DFT results

| Formula | Space group | Functional | Remark | Result |
|---|---|---|---|---|
| monoclinic FeCo2Se4 | C2/m | DFT (PBEsol) | other calculations of this phase find no net moment | magnetic moment per formula unit 1.30 μB |
| monoclinic NpCuTe2 | P2_1/c | DFT-LDA | - | total magnetic moment 4.00 μB/formula unit |